Computed values

Task: estimate the DFT-PBEsol result for trigonal Ag2Te3Se (#164).
Answer: volume of the unit cell (6 atoms) 146.6 Å³ and volume per atom 24.44 Å³

Q: What does DFT-r2SCAN give for tetragonal ZnCdAu2 (#123)?
A: The volume of the unit cell is 68.76 Å³ and the number of formula units Z is 1.